Simulation summary

zinc thiogallate (space group No. 160)
functional: rev-vdW-DF2
cell volume (hexagonal axes): 424.0 Å³
number of formula units Z: 3
volume per atom: 20.19 Å³

cubic dititanium carbide
functional: LAK
unit cell volume: 656.3 Å³
number of formula units Z: 16
volume per atom: 13.67 Å³

MgMnSi2O6 (space group No. 5)
functional: r2SCAN+U
unit cell volume (Z = 4): 428.4 Å³

CaLa2Al2 (space group Cmmm)
functional: vdW-DF-C09
cell volume V (Z = 2): 304.7 Å³
volume per atom: 30.47 Å³

Cd7S5Se2 (space group No. 160)
functional: PET-MAD-S 1.6+D3(BJ) (machine-learned potential)
conventional cell volume (hexagonal axes): 1087 Å³
number of atoms in the cell: 42

rock-salt lithium hydride
functional: PBE+D2
volume of the unit cell: 55.67 Å³
number of atoms in the cell: 8

silica (space group No. 141)
functional: rigid-ion Morse (force field)
remark: doubtful: it relaxed to a cell whose proportions differ from the given one's by over 8%
unit cell volume (Z = 4): 107.6 Å³
volume per atom: 8.969 Å³

Ir2Co2PtAl5 (space group No. 12)
functional: PBEsol
unit cell volume: 257.1 Å³
number of formula units Z: 2

SiSn (space group No. 8)
functional: PET-OMat-S (machine-learned potential)
volume of the conventional unit cell: 666.3 Å³
number of formula units Z: 12

Sn5Si3 (space group P-43m)
functional: GFN1-xTB (tight binding)
volume of the conventional unit cell: 231.5 Å³
number of atoms in the cell: 8
volume per atom: 28.94 Å³

ScVB3 (space group Cmcm)
functional: r²SCAN
conventional cell volume (Z = 4): 207.2 Å³
volume per atom: 10.36 Å³

VW (space group Pm-3m)
functional: PBEsol
unit cell volume: 28.36 Å³
number of atoms in the cell: 2

Sc4O4I3Br (space group No. 8)
functional: rVV10
volume of the unit cell: 528.5 Å³
number of atoms in the cell: 24

C6F6 (space group No. 14)
functional: rVV10
unit-cell volume (Z = 2): 284.2 Å³

ZrSb2 (space group P4/nmm)
functional: r²SCAN
unit cell volume: 147.6 Å³
number of formula units Z: 2
volume per atom: 24.60 Å³

Ni3PdIn8 (space group No. 221)
functional: PBEsol
unit cell volume: 237.0 Å³
number of formula units Z: 1

Fe3MnNi12 (space group P4/mmm)
functional: HISS
unit cell volume: 180.2 Å³
number of formula units Z: 1
volume per atom: 11.26 Å³

Sc2HfNiCu2Al3 (space group No. 38)
functional: PBEsol
volume of the conventional unit cell (18 atoms): 285.9 Å³
volume per atom: 15.88 Å³

barium uranate (space group No. 88)
functional: r²SCAN
unit cell volume (24 atoms): 376.1 Å³

MnVRh10 (space group No. 44)
functional: SevenNet-0 (machine-learned potential)
remark: not the ground state
unit-cell volume (Z = 2): 336.9 Å³

Al3BN4 (space group No. 121)
functional: r²SCAN
unit cell volume (Z = 2): 146.9 Å³

TiTaN2 (space group No. 187)
functional: PET-OMat-S (machine-learned potential)
volume of the unit cell: 40.70 Å³
number of formula units Z: 1

AlAgSTe (space group Pmm2)
functional: r²SCAN
cell volume: 101.8 Å³
number of formula units Z: 1

gold(I) sulfide (space group No. 224)
functional: MACE-MPA-0 (machine-learned potential)
unit cell volume (6 atoms): 150.8 Å³
volume per atom: 25.13 Å³

Ba6Sc3AlO12 (space group No. 38)
functional: r²SCAN
unit cell volume (44 atoms): 716.2 Å³
volume per atom: 16.28 Å³

YMg3AsP2 (space group No. 62)
functional: r2SCAN+rVV10
unit-cell volume (Z = 4): 631.1 Å³

La9In5S21 (space group No. 146)
functional: r²SCAN
volume of the unit cell (hexagonal axes, 210 atoms): 5210 Å³

BaCd2SbBi (space group No. 156)
functional: PBE
unit cell volume: 173.2 Å³
number of atoms in the cell: 5

Nb2Ge3 (space group I4/mmm)
functional: LDA
cell volume V: 157.8 Å³
number of atoms in the cell: 10

MgGe4Se5 (space group No. 166)
functional: r2SCAN+rVV10
conventional cell volume (hexagonal axes): 652.8 Å³
number of atoms in the cell: 30

titanium dioxide (space group No. 227)
functional: r²SCAN
cell volume V (24 atoms): 581.3 Å³

bromine (space group No. 63)
functional: rev-vdW-DF2
unit cell volume (8 atoms): 249.9 Å³